First-principles data

1. Cs2RbGaF6 (Fm-3m): r2SCAN ΔE_hull 0.0 meV/atom, cohesive energy E_c 4.09 eV/atom, mass per unit volume 4.63 g/cc
2. AuBa4Te3 (#47): r2SCAN+rVV10 number of electrons in occupied 5p states per Ba atom 6.0, occupied Ba 5p band centre relative to E_F -14.55 eV, number of electrons in occupied 5d states per Au atom 9.9, occupied Au 5d band centre relative to E_F -4.72 eV, number of electrons in occupied 5s states per Te atom 1.9, occupied Te 5s band centre relative to E_F -11.36 eV
3. C6H5BrN2O2 (#33): HSE06 theoretical E_g^dir 2.84 eV, theoretical SOC-corrected band gap 2.83 eV
4. PtRhYSi2 (#129): HSE06 theoretical energy gap 0.00 eV
5. Co3La2 (#164): r2SCAN+rVV10 local magnetic moment on La 0.11 μ_B
6. Co3NdP2 (#59): r2SCAN mean atoms-in-molecules (AIM) charge on Nd 1.52 e, mean atoms-in-molecules (AIM) charge on Co 0.05 e, mean atoms-in-molecules (AIM) charge on P -0.83 e
7. Ge, Ni at a substitutional site: r2SCAN with HSE06 band edges (remark: further charges may be stable) PL FWHM (300 K, electron capture, initial charge 0) 0.21 eV
8. BeMgC (#129), (001) surface: r2SCAN surface ionisation energy 2.23 eV